First-principles data

MACE-MPA-0 (machine-learned potential) gives In₂Y₆N (No. 225) an E_f of -0.7 eV atom⁻¹.
r²SCAN predicts that lithium disilicate (No. 60) (temp. 600 K) has a phonon thermal conductivity (κph) of 4.1 W/mK, a phonon thermal conductivity of the isotopically pure crystal of 4.1 W/mK, a κph with boundary scattering for 100 nm grains of 3.3 W/mK, a thermal diffusivity of the lattice of 1.3 mm²/s, a volumetric heat capacity at constant volume of 3.23 MJ/(m³ K) and a heat-capacity-weighted anharmonic phonon linewidth as a percentage of frequency of 4.0.